| Formula | Space group | System | Method | Remark | Result | measured |
|---|---|---|---|---|---|---|
| In₃Al₂N₃As₂ | Cm, #8 | neutral Fᵢ, 30-atom cell, μi = μi(pure element) | r2SCAN+SOC | - | E_f -2.83 eV | - |
| amorphous Hf oxynitride with 48% N | - | - | r2SCAN+rVV10 | a learned potential made the glass | Cahill-Pohl lower limit to the thermal conductivity at 300 K 0.92 W/mK; high-T Cahill-Watson-Pohl minimum thermal conductivity 1.0 W/mK; longitudinal acoustic velocity 4.88 km s⁻¹; shear wave velocity 2.54 km s⁻¹ | - |
| barium gallium selenide BaGa₂Se₄ | Cccm, #66 | - | r2SCAN | - | average static dielectric constant 9.1; average polar optical phonon energy ħω_po 23 meV; ⟨ħω_ph⟩ 18 meV | - |
| Zn₁₂In intermetallic | I4/mmm, #139 | - | r2SCAN | - | EFG Vzz (In) 5.33 ×10²¹ V/m²; EFG asymmetry parameter η at the In site 0.00; modulus of the indium nuclear quadrupole coupling e²Qq/h 99.5 MHz; In NQR frequency ν_NQR (highest line) 16.6 MHz | - |
| YIr2 on diamond(111) | - | - | r2SCAN with HSE06 band edges | this method failed its lab check | n-type barrier height 4.19 eV; p-type barrier height 1.11 eV | - |
| scandium titanium tin carbide Sc₂TiSnC | P4/mmm, #123 | - | r2SCAN | - | imaginary dielectric function ε2 (interband only) at 3 eV 19; imaginary dielectric function ε2 (interband only) at 5 eV 8.0 | - |
| ceria (CeO₂) | Fm3̄m, #225 | Mgᵢ, growth conditions giving the lowest defect formation energy | r2SCAN with HSE06 band edges | further charges may be stable | defect formation enthalpy with the Fermi energy at midgap 0.92 eV | - |
| ilmenite NaBiO₃ | R3̄, #148 | - | HSE06 | - | calculated band gap 2.67 eV | band gap 2.6 eV |